Computed values

compound & symmetry & functional & result \\
\hline
In$_{2}$Pd & I4/mcm & TM & volume of the conventional unit cell 239.9 Å³; number of formula units Z 4 \\
BiY$_{3}$Ba$_{4}$O$_{10}$ & P1 & SevenNet-0+D3(BJ) (machine-learned potential) & volume of the conventional unit cell (18 atoms) 372.3 Å³; volume per atom 20.68 Å³ \\